First-principles data

DFT-r2SCAN gives Hf2CrN3 (space group No. 71) a first-shell Cr bond distance (max.) of 2.240 Å.